Simulation summary

Task: estimate the DFT (r2SCAN) result for Ti3SnH (space group P4/mmm).
Answer: volume of the conventional unit cell (Z = 1) 72.60 Å³

Q: What does DFT-LDA give for GeBi2Te4 (space group #160)?
A: The unit cell volume (hexagonal axes, Z = 3) is 657.0 Å³ and the volume per atom is 31.29 Å³.

Q: What does DFT (PBEsol) give for ordered Al1.5Ga0.5O3 (space group #8)?
A: The conventional cell volume is 195.0 Å³ and the number of atoms in the cell is 20.

Task: estimate the DFT (r2SCAN) result for MoHfZnO6 (space group #149).
Answer: volume of the unit cell (Z = 1) 102.1 Å³ and volume per atom 11.35 Å³

Q: What does PET-OMAD-S (machine-learned potential) give for AlCsSi (space group #194)?
A: The unit cell volume (Z = 2) is 190.4 Å³.

Q: What does DFT (r2SCAN) give for In2ZnAs2Se (space group #44)?
A: The volume of the conventional unit cell (Z = 2) is 319.6 Å³.

Task: estimate the DFT (r2SCAN) result for K3FeO2 (space group P42/mnm).
Answer: unit cell volume (Z = 2) 266.3 Å³

Task: estimate the DFT (PBE) result for rhombohedral NiLiO2.
Answer: volume of the conventional unit cell (hexagonal axes, Z = 3) 103.4 Å³ and volume per atom 8.620 Å³

Q: What does DFT (PBEsol) give for BaClI (space group #216)?
A: The unit cell volume (Z = 4) is 474.1 Å³.

Q: What does EAM (force field) give for Ni2PtCo2 (space group #166)?
A: The unit cell volume (hexagonal axes) is 177.3 Å³ and the number of atoms in the cell is 15.

Task: estimate the MACE-MPA-0 (machine-learned potential) result for In4La3I (space group #140).
Answer: conventional cell volume 966.7 Å³, number of formula units Z 4 and volume per atom 30.21 Å³

Task: estimate the DFT (PBE) result for L12 SnPd3 (space group #221).
Answer: cell volume (4 atoms) 65.88 Å³

Task: estimate the MACE-MPA-0 (machine-learned potential) result for TiZrAg2Y2S8 (space group #12).
Answer: unit cell volume 651.9 Å³ and number of formula units Z 2

Task: estimate the DFT-LDA result for ordered Sn0.5Ge0.5Se0.5Te0.25S0.25 (space group #6).
Answer: unit cell volume (8 atoms) 192.7 Å³ and volume per atom 24.09 Å³

Q: What does hybrid DFT (HSE06) give for Sr2PAt (space group R-3m)?
A: The unit cell volume (hexagonal axes, 12 atoms) is 431.7 Å³.

Q: What does SevenNet-0 (machine-learned potential) give for wurtzite InAs (space group #186)?
A: The cell volume V is 118.5 Å³ and the number of atoms in the cell is 4.